First-principles data

[r²SCAN] As6Ca5Ga2 (041) (space group Pbam): work function = 4.1 eV
[r²SCAN+rVV10] Nb3Sb2Te5 (100) (space group I-43m): work function = 4.8 eV
[PBEsol] LaMg5Y2 (100) (space group I4/mmm), 7.9-Å-thick slab: work function = 3.6 eV
[r²SCAN] V5Si3 (space group I4/mcm), (101) surface, ending in V over Si: work function = 4.3 eV
[PBEsol] ReSiTi2 (100) (space group Ama2): work function = 3.7 eV
[HISS] GeIr2LaSi (100) (space group I4mm), 16.5-Å-thick slab: work function = 4.3 eV
[PBEsol+SOC] C2UW (010) (space group Pnma), 8.0-Å-thick slab: work function = 3.5 eV
[r²SCAN] Au4Ca2LaSr (01-12) (space group R-3m), terminated by 2 Ca, with 2 Au beneath: work function = 2.6 eV
[HSE06] RuIr8, (110) film, about 12 Å thick ({100} on the underlying cubic axes), with Co for the outermost Ir (remark: doubtful: the result may owe much to the strain of another method's geometry): work function = 3.8 eV
[r²SCAN] CoS4V2 (100) (space group C2/m), Co-terminated, with S beneath: work function = 3.6 eV
[PBEsol] Th2Al2C3 (space group Pnnm), (100) surface: work function = 3.5 eV
[r²SCAN] B2MoNiW (011) (space group Imm2), MoB-terminated, with WB beneath: work function = 4.0 eV